Calculated properties

| crystal | symmetry | system | method | result |
|---|---|---|---|---|
| Mn2TiS6(0001) surface | P-3m1, trigonal | S termination above Ti, from the bulk band edges | r2SCAN+rVV10 | surface electron affinity 5.86 eV |
| InGa3As4 | P-43m | (210) surface, ending in As over InGa, from the bulk band edges | HSE06 | surface electron affinity 3.78 eV |
| MgMoN2(10-11) surface | P63/mmc, hexagonal | Mg termination above Mo, from the bulk band edges | HSE06 | surface electron affinity 2.09 eV |
| BeSnAsP(010) surface | I212121, orthorhombic | As termination above a half-occupied layer of P and Be2Sn2, from the bulk band edges | HSE06 | surface electron affinity 3.92 eV |
| Y3AgO6(1-10) surface | P-1, triclinic | O termination above O and O, from the bulk band edges | HSE06 | surface electron affinity 4.69 eV |
| Ge2SeS | Pmc21 | (010) surface, ending in Ge over S, from the bulk band edges | HSE06 | surface electron affinity 3.35 eV |
| minyulite (KAl2(PO4)2(OH)·4H2O) | - | (100) surface, H termination above O, from the bulk band edges | HSE06 | surface electron affinity 0.65 eV |
| CaFe4O6 | Cmcm | (001) surface, ending in half a plane of O over Fe, from the bulk band edges | HSE06 | surface electron affinity 3.25 eV |
| lead(IV) sulfide | - | film, in (010) orientation,, ~10 Å thick | HSE06 | electron affinity 3.19 eV |
| LaAuOSe(023) surface | Cmme, orthorhombic | Se termination above La, from the bulk band edges | r2SCAN | surface electron affinity 3.38 eV |
| SrC2O2N2 | R3c | (11-20) surface, ending in O over O and Sr, from the bulk band edges | HSE06 | surface electron affinity 0.78 eV |
| strontium thioaluminate(010) surface | Fddd, orthorhombic | S termination above Al, from the bulk band edges | r2SCAN | surface electron affinity 3.15 eV |
| TeSe5(100) surface | C2, monoclinic | 21.1 Å thin film | LDA | surface electron affinity 5.21 eV |
| Ba2MgSeO6(111) surface | Fm-3m, cubic | a half-occupied layer of Mg termination above Ba, from the bulk band edges | HSE06 | surface electron affinity 2.04 eV |
| BaLa2Cr2TiO9(111) surface | Cmmm, orthorhombic | O (out of BaTiO) termination above a half-occupied layer of O, LaCr (out of LaCrO) and 2 O, from the bulk band edges | HSE06 | surface electron affinity 2.61 eV |
| BaCaV2O7(101) surface | Pnma, orthorhombic | 2 O termination above Ca, from the bulk band edges | r2SCAN | surface electron affinity 3.63 eV |